{"formula": "monoclinic MoO2(010) on a NbIr3(111) substrate", "xc": "r²SCAN+rVV10", "W_sep [J/m²]": 2.94, "shortest distance across the interface [Å]": 1.94, "work function of MoO2 minus that of NbIr3 [eV]": 0.82}
{"formula": "BaCa3(CO3)4", "sg": "R32", "xc": "r²SCAN", "Kurtz–Perry effective second-harmonic generation coefficient d_KP [pm/V]": 1.06, "largest nonlinear optical coefficient d with fundamental and second harmonic polarised in the same direction [pm/V]": 1.53, "Miller δ [pm/V]": 0.251}
{"formula": "Sc3Hf", "sg": "Pmm2, #25", "xc": "r²SCAN", "V/N [A^3/atom]": 23.9}
{"formula": "BiMgO2F", "sg": "P4mm, #99", "xc": "r²SCAN+rVV10", "Bi phonon band center [cm⁻¹]": 113, "Mg phonon band center [cm⁻¹]": 365, "O phonon band center [cm⁻¹]": 436, "F phonon band center [cm⁻¹]": 223}
{"formula": "LiBeN", "sg": "P2_1/c, #14", "case": "at 600 K", "xc": "r²SCAN", "phonon frequency below which 50% of the heat is carried for a grain size of 100 nm [cm⁻¹]": 184, "phonon frequency below which 90% of the heat is carried for a grain size of 100 nm [cm⁻¹]": 608}
{"formula": "Ti2Fe2In", "sg": "P4/mbm, #127", "xc": "r²SCAN", "remark": "doubtful", "V/N [A^3/atom]": 15.6}
{"formula": "CsCu(SO4)2", "sg": "C2/m, #12", "xc": "r²SCAN", "hole effective mass along [010] [m0]": 1.7, "valence-band hole effective mass at an angle of 3° to a [m0]": 6.8}
{"formula": "CdZnTe2", "sg": "Cm", "xc": "r²SCAN with spin–orbit coupling", "undoped electrical conductivity over relaxation time along the best-conducting direction at 600 K [×10¹⁸ per Ω m s]": 2.8e-05, "undoped electrical conductivity over relaxation time along the best-conducting direction at 900 K [×10¹⁸ per Ω m s]": 0.0025, "second-highest principal conductivity over scattering time at 600 K without doping [×10¹⁸ per Ω m s]": 2.7e-05, "second-highest principal conductivity over scattering time at 900 K without doping [×10¹⁸ per Ω m s]": 0.0025, "lowest principal conductivity over scattering time at 600 K without doping [×10¹⁸ per Ω m s]": 2.7e-05, "lowest principal conductivity over scattering time at 900 K without doping [×10¹⁸ per Ω m s]": 0.0024}
{"formula": "Sr2CaGaN3", "sg": "P4/mmm, #123", "case": "+3.6% shear strain between [110] and [001]", "xc": "r²SCAN+D4", "remark": "doubtful: the gap is so narrow that the bands may be crossed or inverted", "calculated smallest direct gap [eV]": 0.036}
{"formula": "C6H18O6P3RuS6", "sg": "C2/c, #15", "xc": "r²SCAN+rVV10", "mean Bader atomic volume of ruthenium [Å3]": 14.2, "mean Bader atomic volume of hydrogen [Å3]": 6.6, "mean Bader atomic volume of carbon [Å3]": 9.1, "mean Bader atomic volume of phosphorus [Å3]": 6.3, "mean Bader atomic volume of oxygen [Å3]": 14.6, "mean Bader atomic volume of sulfur [Å3]": 29.3}
{"formula": "LaPd4CuSb2", "sg": "R-3m", "xc": "r²SCAN", "La 5d PDOS per atom integrated over occupied states": 2.0, "normalized first moment of the occupied La 5d projected density of states about E_F [eV]": -2.20, "La 4f PDOS per atom integrated over occupied states": 0.2, "normalized first moment of the occupied La 4f projected density of states about E_F [eV]": -1.79, "Pd 4d PDOS per atom integrated over occupied states": 9.4, "normalized first moment of the occupied Pd 4d projected density of states about E_F [eV]": -3.20}
{"formula": "ordered Sn0.5Ge0.5Se2", "sg": "P222_1, #17", "case": "2 + 2 superlattice", "xc": "r²SCAN", "ΔE_f [eV per atom]": -0.35}
{"formula": "KSrBr3", "sg": "R-3, #148", "xc": "HSE06", "calculated smallest direct gap [eV]": 5.81, "calculated electronic band gap E_g with SOC included [eV]": 5.66, "calculated SOC-corrected minimum direct gap [eV]": 5.66}
{"formula": "TiPdCuAl", "sg": "F-43m, #216", "xc": "r²SCAN", "ω_p [eV]": 3.32, "square root of the mean-square Fermi velocity [×10⁵ m/s]": 3.62, "figure of merit ρ_0λ [×10⁻¹⁶ Ω m²]": 16.9}
{"formula": "K2MoO2(P2O7)", "sg": "C2/c, #15", "case": "at 300 K", "xc": "r²SCAN", "phonon frequency below which 50% of the heat is carried for a grain size of 100 nm [cm⁻¹]": 41, "phonon frequency below which 90% of the heat is carried for a grain size of 100 nm [cm⁻¹]": 247}
{"formula": "Cu9Ti2O6(B2O5)2(BO3)2", "sg": "P-1, #2", "xc": "r²SCAN", "stiffness coefficient c11 [GPa]": 84.9, "stiffness coefficient c12 [GPa]": 58.2, "stiffness coefficient c13 [GPa]": 75.1, "stiffness coefficient c22 [GPa]": 227, "stiffness coefficient c23 [GPa]": 79.2, "stiffness coefficient c33 [GPa]": 192}
{"formula": "ScMoO4F", "sg": "C2/m, #12", "xc": "r²SCAN", "main component V_zz of the EFG tensor at Sc [×10²¹ V/m²]": 1.08, "Sc-site field-gradient asymmetry parameter": 0.89, "magnitude of e²qQ/h at the Sc site [MHz]": 5.74, "maximum scandium nuclear quadrupole resonance (NQR) frequency [MHz]": 1.13, "main component V_zz of the EFG tensor at Mo [×10²¹ V/m²]": -1.28, "Mo-site field-gradient asymmetry parameter": 0.51}
{"formula": "NaZnHSe", "sg": "R-3m, #166", "case": "at 300 K", "xc": "r²SCAN", "phonon frequency below which 50% of the heat is carried for a grain size of 100 nm [cm⁻¹]": 64, "phonon frequency below which 90% of the heat is carried for a grain size of 100 nm [cm⁻¹]": 96}
{"formula": "YIrZn", "sg": "P-62m", "xc": "r²SCAN", "real dielectric function ε_1(633 nm)": -2.8, "imaginary permittivity ε″ at 633 nm": 23}
{"formula": "ZnGaAlTe2Se2", "sg": "P1, #1", "xc": "r²SCAN+rVV10", "remark": "without LO-TO splitting", "highest-frequency Γ mode without LO–TO splitting [cm⁻¹]": 356}
{"formula": "AgCu2PS4(110) with a BaAu2O4(100) overlayer", "xc": "r²SCAN+rVV10 with HSE06 band edges", "valence-band edge of BaAu2O4 above that of AgCu2PS4 [eV]": -0.931, "conduction-band edge of BaAu2O4 above that of AgCu2PS4 [eV]": -0.419}
{"formula": "Ta4SiSe8", "sg": "F-43m", "case": "As substituting for Si, 1 in 4", "xc": "HISS", "density of electronic states g(E) within roughly 0.4 eV on either side of the Fermi level [states/eV per atom]": 0.419}
{"formula": "Mg6CdZnO8", "sg": "P4/mmm, #123", "xc": "r²SCAN", "electron density-of-states effective mass [m0]": 0.30, "300 K effective density of conduction-band states N_C [cm^-3]": 4.1e+18, "energy separation to the next conduction band [eV]": 3.09, "hole effective mass m_p* [m0]": 0.66, "hole density-of-states effective mass [m0]": 1.7, "300 K effective density of valence-band states N_V [cm^-3]": 5.5e+19}
{"formula": "ZrCuZn", "sg": "P-6m2", "xc": "r²SCAN", "main component V_zz of the EFG tensor at Zr [×10²¹ V/m²]": 3.01, "Zr-site field-gradient asymmetry parameter": 0.00, "magnitude of e²qQ/h at the Zr site [MHz]": 12.8, "maximum zirconium nuclear quadrupole resonance (NQR) frequency [MHz]": 3.84, "main component V_zz of the EFG tensor at Cu [×10²¹ V/m²]": 3.88, "Cu-site field-gradient asymmetry parameter": 0.00}
{"formula": "Mg(0001)/Y2GeO5(20-1) interface", "xc": "r²SCAN+rVV10 with HSE06 band edges", "remark": "this method failed a lab check: a barrier's change between two metals on one substrate", "Φ_Bn [eV]": 1.01, "Φ_Bp [eV]": 4.86}
{"formula": "caesium silver antimony chloride double perovskite (100) surface", "sg": "Fm-3m, #225", "xc": "r²SCAN+rVV10", "E_surf [J/m²]": 0.27}
{"formula": "CaZr4Pd5", "sg": "P4/mmm", "xc": "r²SCAN", "main component V_zz of the EFG tensor at Ca [×10²¹ V/m²]": -2.76, "Ca-site field-gradient asymmetry parameter": 0.00, "magnitude of e²qQ/h at the Ca site [MHz]": 2.72, "maximum calcium nuclear quadrupole resonance (NQR) frequency [MHz]": 0.583}
{"formula": "V5Zn", "sg": "Cmmm, #65", "xc": "r²SCAN with spin–orbit coupling", "magnetic anisotropy energy density [MJ/m³]": 0.061, "E_MCA [meV per magnetic atom]": 0.010}
{"formula": "Ag8GeS6", "sg": "Pna21", "xc": "r²SCAN shifted to the HSE06 gap", "refractive index along the a axis at 589 nm": 3.02, "refractive index along the b axis at 589 nm": 3.05, "index of refraction along c at a wavelength of 589 nm": 3.00}
{"formula": "CeRuPO", "sg": "P4/nmm, #129", "xc": "r²SCAN", "ΔE_f [eV per atom]": -2.23}
{"formula": "hafnium(IV) sulfide", "sg": "P6_3/mmc, #194", "xc": "HSE06 with spin–orbit coupling", "relaxation-time-normalized electrical conductivity of the undoped crystal parallel to the a axis at 900 K [×10¹⁸ per Ω m s]": 0.00023, "undoped electrical conductivity over relaxation time along the c axis at 900 K [×10¹⁸ per Ω m s]": 0.00019}
{"formula": "NaCl-type thulium monophosphide", "xc": "r²SCAN", "V/N [A^3/atom]": 21.7}